Simulation summary

## B in place of Si at the interface of NiSi2(111) on Si(111), type B, 1.95×10¹⁴ per cm²
r2SCAN results
remark: a lone dopant may differ; an idealized interface; this method failed its lab check
relative energy E_rel on an interior Si lattice site (main interface site taken as zero): 0.16 eV
energy change on moving the solute from the main interface site to a substitutional site in the 6th Si atomic layer: 0.15 eV
dopant energy on the Si lattice site in the third Si atomic layer from the interface, relative to the primary interface site: 0.13 eV
energy for Si-site substitution in the second atomic layer of Si with respect to the main interfacial site: 0.02 eV
energy on the substitutional site in the first atomic layer of Si relative to the main interface site: 0.00 eV
E(Si site, NiSi₂ atomic layer 3) − E(main interface site): 0.65 eV

## cubic NaTaO₃ in Pm-3m
r2SCAN results
arithmetic mean of the Voigt and Reuss shear moduli: 121.7 GPa
Hill Young's modulus E_H: 306.8 GPa
second-order elastic constant C11: 483.0 GPa
second-order elastic constant C12: 78.17 GPa
second-order elastic constant C44: 85.50 GPa